{"compound": "K₂SnCl₄·H₂O", "space_group": "Pnma", "method": "r2SCAN+rVV10", "modulus of rigidity (G) [GPa]": 10, "Young modulus [GPa]": 24}